crystal  space group  method  result
Cu1 F6 Pd1  P-1, No. 2  r2SCAN meta-GGA  theoretical density 4.95 g cm⁻³
Nb<sub>2</sub>CS MAX phase  -  DFT (PBEsol)  theoretical density 7.14 g cm⁻³; signed distance to the hull of all other phases (positive above) -2 meV per atom; total density of states (TDOS) at E<sub>F</sub> 0.39 per eV per atom
Mn5PtAs2  Amm2  r²SCAN+rVV10  theoretical density 8.27 g cm⁻³; signed distance to the hull of all other phases (positive above) 59 meV per atom; crystal binding energy relative to isolated atoms 4.11 eV atom⁻¹; total density of states (TDOS) at E<sub>F</sub> 0.41 per eV per atom